Calculated properties

Crystal	Symmetry	System	Functional	Remark	Seebeck coefficient at 600 K (doping 1e+18 per cm³) [μV/K]	Seebeck coefficient at 600 K (doping 1e+19 per cm³) [μV/K]	Seebeck coefficient at 600 K (doping 1e+20 per cm³) [μV/K]	Seebeck coefficient at 600 K (doping 1e+21 per cm³) [μV/K]
GeP$_{2}$Se$_{6}$	R3	p-type conduction	r2SCAN + SOC	The undoped crystal's own electrons and holes change the coefficient by 10 μV/K or more up to 10¹⁸ per cm³ at 600 K and up to 10²⁰ at 900 K, and the second set's often at heavier doping and lower temperature too. Those values, of which some even have their sign reversed, hang on the gap, and on giving electrons and holes the same relaxation time. r2SCAN usually makes a gap too narrow. HSE06 gives these bands a gap of 1.01 eV	257	564	377	191
Ca$_{2}$InAlS$_{5}$	Cmc2$_{1}$	conduction electrons	HSE06 + SOC	-	-644	-446	-250	-83